Computed values

Cu₂YLaO₄ (No. 164)
functional: DFT (r2SCAN)
electron effective mass in the ab plane: 0.81 mₑ
electron effective mass along c: 1.5 mₑ

K4LaPu3O12 (I4/mmm)
functional: DFT (r2SCAN)
electron effective mass in the ab plane: 4.4 mₑ

HgMg₂Cs₃F₉ (No. 164)
functional: DFT (r2SCAN)
electron effective mass in the ab plane: 0.85 mₑ
electron effective mass along c: 1.2 mₑ

Hg2Pt3O8 (R-3m)
functional: DFT (r2SCAN)
electron effective mass in the ab plane: 0.40 mₑ
electron effective mass along c: 0.45 mₑ

CdS (cadmium sulfide) (No. 59)
functional: r2SCAN+rVV10
electron mass parallel to the b-axis: 0.18 mₑ
conduction-band effective mass along a: 0.19 mₑ
electron effective mass along c: 0.21 mₑ
experimental value: CdS (P63mc): electron mass = 0.21 m_e (single crystal, in the basal plane), electron mass = 0.2 m_e (single crystal, along c)

PrSI (R-3m)
functional: r2SCAN+rVV10
electron effective mass in the ab plane: 0.89 mₑ
electron effective mass along c: 12 mₑ

CsNaPdH2 (I4mm)
functional: DFT (r2SCAN)
electron effective mass in the ab plane: 0.27 mₑ
electron effective mass along c: 7.0 mₑ

CaYbI4 (P2/m)
functional: r2SCAN+rVV10
electron effective mass me* at 4° from a: 0.52 mₑ
electron mass parallel to the b-axis: 0.53 mₑ
electron effective mass in a direction tilted 4 degrees from the perpendicular to the ab plane: 0.84 mₑ

RbSeO3F (Pnma)
functional: DFT (r2SCAN)
electron mass parallel to the b-axis: 0.73 mₑ
conduction-band effective mass along a: 0.74 mₑ
electron effective mass along c: 0.74 mₑ

SrNbO₂N (strontium niobium oxynitride) (No. 108)
functional: DFT (r2SCAN)
electron effective mass in the ab plane: 0.42 mₑ
electron effective mass along c: 12 mₑ

C12H13NO (P21)
functional: r2SCAN+rVV10
electron effective mass me* at 3° from a: 1.5 mₑ
electron mass parallel to the b-axis: 1.9 mₑ
electron effective mass in a direction tilted 3 degrees from the perpendicular to the ab plane: 12 mₑ

C₂₄H₂₈F₁₀N₂O₆ (No. 2)
functional: r2SCAN+rVV10
electron effective mass me* (6° off the b-axis): 1.4 mₑ
me* at 29° from [110]: 1.5 mₑ
electron effective mass in a direction tilted 6 degrees from the perpendicular to the ab plane: 10 mₑ

Li2FePuO6 (R3)
functional: r2SCAN+U
electron effective mass in the ab plane: 2.8 mₑ
electron effective mass along c: 2.5 mₑ

Al2(AsO4)(OH)3 (C2/m)
functional: DFT (r2SCAN)
electron effective mass me* at 5° from a: 0.51 mₑ
electron mass parallel to the b-axis: 0.54 mₑ
electron effective mass in a direction tilted 5 degrees from the perpendicular to the ab plane: 0.55 mₑ

Re₂VO₉ (No. 36)
functional: r2SCAN+U+rVV10
conduction-band effective mass along a: 1.6 mₑ
electron effective mass along c: 4.0 mₑ
electron mass parallel to the b-axis: 16 mₑ

Bi₄GeSe₇ (No. 164)
functional: r2SCAN+rVV10
electron effective mass in the ab plane: 0.14 mₑ
electron effective mass along c: 0.91 mₑ

Cu₃(PO₄)₂ (copper(II) phosphate) (No. 2)
functional: DFT (r2SCAN)
electron eff. mass (34° off the (100) normal): 13 mₑ
electron effective mass me* at 36° from a: 41 mₑ

BeHg₂Te₃ (No. 36)
functional: r2SCAN+rVV10
conduction-band effective mass along a: 0.087 mₑ
electron mass parallel to the b-axis: 0.088 mₑ
electron effective mass along c: 0.089 mₑ

LiV2O5 (Pmn21)
functional: r2SCAN+U
conduction-band effective mass along a: 9.5 mₑ
electron effective mass along c: 20 mₑ

ThCu₂Na₂Se₄ (No. 12)
functional: DFT (r2SCAN)
electron effective mass along c: 0.49 mₑ
electron mass parallel to the b-axis: 0.63 mₑ
electron effective mass perpendicular to the bc plane: 5.8 mₑ

Mg₂KCs₂Br₇ (No. 139)
functional: r2SCAN+rVV10
electron effective mass in the ab plane: 0.34 mₑ
electron effective mass along c: 1.0 mₑ

MgTiO3 (I4/mcm)
functional: DFT (r2SCAN)
electron effective mass in the ab plane: 1.6 mₑ
electron effective mass along c: 0.46 mₑ

In₂BaO₄ (No. 62)
functional: DFT (r2SCAN)
electron mass parallel to the b-axis: 0.25 mₑ
conduction-band effective mass along a: 0.28 mₑ
electron effective mass along c: 0.33 mₑ

bronze-phase titanium dioxide
functional: DFT (r2SCAN)
electron mass parallel to the b-axis: 1.1 mₑ
effective mass of electrons at an angle of 36° to the crystallographic c axis: 3.3 mₑ
electron eff. mass (36° off the (100) normal): 8.5 mₑ
experimental value: TiO2 (anatase, I41/amd): electron mass = 1 m_e (approximate)

IrK₄O₄ (No. 12)
functional: DFT (r2SCAN)
electron effective mass in a direction tilted 22 degrees from the perpendicular to the ab plane: 12 mₑ
electron mass parallel to the b-axis: 25 mₑ

CrRbCl₃ (No. 15)
functional: r2SCAN+U+rVV10
electron mass parallel to the b-axis: 3.6 mₑ
conduction-band effective mass along a: 5.2 mₑ

Bi2Ti4O11 (C2/c)
functional: DFT (r2SCAN)
electron mass parallel to the b-axis: 0.71 mₑ
me* at 2° from [101]: 2.7 mₑ
me* at 3° from [101̄]: 9.4 mₑ

PmCsGeBr₆ (No. 149)
functional: r2SCAN+rVV10
electron effective mass in the ab plane: 1.7 mₑ
electron effective mass along c: 2.9 mₑ

Ga₆Ba₅F₂ (No. 165)
functional: DFT (r2SCAN)
electron effective mass in the ab plane: 2.4 mₑ
electron effective mass along c: 0.74 mₑ

ZnHg₂S₃ (No. 156)
functional: DFT (r2SCAN)
electron effective mass in the ab plane: 0.070 mₑ
electron effective mass along c: 0.087 mₑ

AmFrCl₆ (No. 166)
functional: r2SCAN+rVV10
electron effective mass in the ab plane: 3.7 mₑ
electron effective mass along c: 1.8 mₑ

TlCuF2 (P21/m)
functional: r2SCAN+rVV10
me* at 10° from [101̄]: 0.54 mₑ
electron mass parallel to the b-axis: 1.5 mₑ
me* at 9° from [101]: 2.0 mₑ